DFT results

When LiHfNS (R-3m) is calculated with r2SCAN, the cell volume V (hexagonal axes, 24 atoms) is 338.4 Å³.